{"formula": "zinc-blende cadmium(II) telluride", "case": "diffusion of interstitial boron, q=+1", "xc": "r²SCAN", "remark": "this method missed its lab check", "migration energy barrier for 3D percolation [eV]": 0.73}
{"formula": "PtGd2", "sg": "Pnma", "xc": "r²SCAN", "Gd 5d PDOS at E_F (states/eV/Gd atom)": 0.92, "Gd 4f PDOS at E_F (states/eV/Gd atom)": 0.044, "Pt 5d PDOS at E_F (states/eV/Pt atom)": 0.15}
{"formula": "B2 CdCa", "xc": "r²SCAN", "reflectance (λ = 450 nm) [%]": 56, "reflectance (λ = 550 nm) [%]": 52, "reflectance (λ = 633 nm) [%]": 33, "reflectance (λ = 650 nm) [%]": 35}
{"formula": "AlOF (aluminum fluoride oxide)", "sg": "Cmcm", "xc": "DD-r2SCANH", "calculated band-gap energy [eV]": 9.77}
{"formula": "AlFeSr2O6", "sg": "Fm-3m", "xc": "r2SCAN+U", "elastic stiffness constant C11 [GPa]": 278, "elastic stiffness constant C44 [GPa]": 135}
{"formula": "VZrC", "sg": "Cmmm", "xc": "PBEsol", "lowest zone-centre optic mode frequency (negative when imaginary) [cm^-1]": -72.64}
{"formula": "Al2ZnSiAs4", "sg": "P2221", "xc": "HSE06", "calculated band-gap energy [eV]": 1.78}
{"formula": "ordered In3.5Ga1.5Sn", "sg": "P2/m", "xc": "r²SCAN", "electronic density of states at the Fermi level N(E_F) [per eV per atom]": 0.42}
{"formula": "C6H8MnN10O2", "sg": "Aea2", "xc": "r2SCAN+rVV10", "in-plane conduction-band effective mass [m0]": 5.5, "conduction-band density-of-states effective mass [m0]": 6.4, "N_c at 300 K [cm^-3]": 4.1e+20, "gap to the next-higher conduction band in the same spin channel [eV]": 0.27, "m*_DOS,h [m0]": 22, "valence band effective density of states N_v at 300 K [cm^-3]": 2.6e+21}
{"formula": "KNa2HfCl8", "sg": "P2/m", "xc": "r2SCAN+rVV10", "m_h* along a [m0]": 0.093}
{"formula": "SrEuCN2Br2", "sg": "Cm", "xc": "r²SCAN", "valence band effective density of states N_v at 300 K [cm^-3]": 1.7e+21, "splitting between the top valence band and the next same-spin band [eV]": 0.00}
{"formula": "Li8CeO6", "sg": "R-3", "xc": "r²SCAN", "elastic stiffness constant C15 [GPa]": -19.2}
{"formula": "NbCa2O3N", "sg": "Cmc21", "xc": "r²SCAN", "elastic stiffness constant C11 [GPa]": 202, "elastic stiffness constant C12 [GPa]": 121, "elastic stiffness constant C13 [GPa]": 97.9, "elastic stiffness constant C22 [GPa]": 166, "elastic stiffness constant C23 [GPa]": 43.0, "elastic stiffness constant C33 [GPa]": 177}
{"formula": "ScIn2AlO6", "sg": "R3", "xc": "r²SCAN", "G-modulus [GPa]": 91.5, "Young's modulus of elasticity [GPa]": 236, "transverse contraction ratio": 0.29, "crystallographic density D_x [g/cc]": 5.88, "modulus of hydrostatic compression [GPa]": 186, "elastic anisotropy (universal index)": 0.20}
{"formula": "ThCr2Si2-type Co2SmSi2", "xc": "r²SCAN", "elastic stiffness constant C11 [GPa]": 279, "elastic stiffness constant C12 [GPa]": 94.0, "elastic stiffness constant C13 [GPa]": 99.6, "elastic stiffness constant C33 [GPa]": 212, "elastic stiffness constant C44 [GPa]": 125, "elastic stiffness constant C66 [GPa]": 128}
{"formula": "C3H9SBr", "sg": "P21/m", "xc": "r2SCAN+rVV10", "hole eff. mass (9° from [10−1]) [m0]": 6.2, "m*_h,b [m0]": 6.2, "hole eff. mass (3° from [101]) [m0]": 8.5}